r2SCAN meta-GGA run on Y2MgSnO6 (R3) finished: highest linear electro-optical (Pockels) coefficient = 2.21 pm/V, max. electro-optic FOM (n³r) = 16.8 pm/V, highest n³r normalized by the relative permittivity in the field direction = 1.22 pm/V
r2SCAN and r2SCAN+rVV10 run on AlAgP2S6 (C2) finished: highest linear electro-optical (Pockels) coefficient = 1.74 pm/V, max. electro-optic FOM (n³r) = 32.1 pm/V, highest n³r normalized by the relative permittivity in the field direction = 2.69 pm/V
r2SCAN meta-GGA run on MgZnO2 (I-42d) finished: highest linear electro-optical (Pockels) coefficient = 2.06 pm/V, max. electro-optic FOM (n³r) = 13.0 pm/V, highest n³r normalized by the relative permittivity in the field direction = 1.87 pm/V
r2SCAN and r2SCAN+rVV10 run on Ag2Y2Te3S (Cm) finished: highest linear electro-optical (Pockels) coefficient = 6.22 pm/V, max. electro-optic FOM (n³r) = 169 pm/V, highest n³r normalized by the relative permittivity in the field direction = 9.49 pm/V
r2SCAN meta-GGA run on ferroelectric NaNO2 finished: highest linear electro-optical (Pockels) coefficient = 3.08 pm/V, max. electro-optic FOM (n³r) = 11.5 pm/V, highest n³r normalized by the relative permittivity in the field direction = 2.77 pm/V
r2SCAN meta-GGA run on NbSb3(PO4)6 (R3) finished: highest linear electro-optical (Pockels) coefficient = 1.74 pm/V, max. electro-optic FOM (n³r) = 10.0 pm/V, highest n³r normalized by the relative permittivity in the field direction = 0.93 pm/V
r2SCAN meta-GGA run on MgRbBO3 (P2_13) finished: highest linear electro-optical (Pockels) coefficient = 0.17 pm/V, max. electro-optic FOM (n³r) = 0.68 pm/V, highest n³r normalized by the relative permittivity in the field direction = 0.12 pm/V, refractive index n = 1.571
r2SCAN meta-GGA run on MoBa2O5 (P1) finished: highest linear electro-optical (Pockels) coefficient = 0.97 pm/V, max. electro-optic FOM (n³r) = 5.68 pm/V, highest n³r normalized by the relative permittivity in the field direction = 0.55 pm/V
r2SCAN meta-GGA run on Ni4Ti2HfSb4 (I-42m) finished: highest linear electro-optical (Pockels) coefficient = 0.23 pm/V, max. electro-optic FOM (n³r) = 19.1 pm/V, highest n³r normalized by the relative permittivity in the field direction = 0.78 pm/V
r2SCAN and r2SCAN+rVV10 run on VAg3SeS3 (R3m) finished: highest linear electro-optical (Pockels) coefficient = 1.30 pm/V, max. electro-optic FOM (n³r) = 16.8 pm/V, highest n³r normalized by the relative permittivity in the field direction = 2.83 pm/V
r2SCAN meta-GGA run on ZnTa2O6 (P321) finished: highest linear electro-optical (Pockels) coefficient = 1.49 pm/V, max. electro-optic FOM (n³r) = 17.5 pm/V, highest n³r normalized by the relative permittivity in the field direction = 0.69 pm/V
r2SCAN meta-GGA run on tetragonal MgBa2Si2O7 finished: highest linear electro-optical (Pockels) coefficient = 0.37 pm/V, max. electro-optic FOM (n³r) = 1.76 pm/V, highest n³r normalized by the relative permittivity in the field direction = 0.22 pm/V
r2SCAN meta-GGA run on SnSrSi3O9 (P-6c2) finished: highest linear electro-optical (Pockels) coefficient = 0.85 pm/V, max. electro-optic FOM (n³r) = 3.83 pm/V, highest n³r normalized by the relative permittivity in the field direction = 0.53 pm/V
r2SCAN and r2SCAN+rVV10 run on wurtzite CdSe (P63mc) finished: highest linear electro-optical (Pockels) coefficient = 4.05 pm/V, max. electro-optic FOM (n³r) = 66.0 pm/V, highest n³r normalized by the relative permittivity in the field direction = 6.64 pm/V
r2SCAN meta-GGA run on MgSiAsP (I2_12_12_1) finished: highest linear electro-optical (Pockels) coefficient = 2.91 pm/V, max. electro-optic FOM (n³r) = 68.1 pm/V, highest n³r normalized by the relative permittivity in the field direction = 6.51 pm/V
r2SCAN and r2SCAN+rVV10 run on KAl2(PO4)2F·4H2O (Pba2) finished: highest linear electro-optical (Pockels) coefficient = 2.20 pm/V, max. electro-optic FOM (n³r) = 8.03 pm/V, highest n³r normalized by the relative permittivity in the field direction = 1.27 pm/V